Formula & Space group & Functional & Remark & Result \\
\hline
tricalcium dinitride & Ia$\bar{3}$, No. 206 & HSE06 & - & high-frequency dielectric constant 5.00; index of refraction (n) 2.24; birefringence 0.000; below-gap reflectance 0.146; high-frequency polarizability α$_∞$ 12.6 Å³ per formula unit \\
O$_8$PbRb$_2$Se$_2$ & R$\bar{3}$m, No. 166 & r2SCAN & has imaginary modes & high-frequency dielectric constant 3.07; index of refraction (n) 1.75; birefringence 0.092; below-gap reflectance 0.075; high-frequency polarizability α$_∞$ 20.7 Å³ per formula unit; maximum polar-mode LO frequency ω$_{LO}$ 928 1/cm \\
Sr3Fe2O5 & Immm & HSE06 & - & high-frequency dielectric constant 4.39; index of refraction (n) 2.09; birefringence 0.213; below-gap reflectance 0.125; high-frequency polarizability α$_∞$ 18.4 Å³ per formula unit \\
FePtSb$_2$Ti$_2$ & I$\bar{4}$2d, No. 122 & HSE06 & - & high-frequency dielectric constant 17.4; index of refraction (n) 4.18; birefringence 0.039; below-gap reflectance 0.377; high-frequency polarizability α$_∞$ 22.2 Å³ per formula unit \\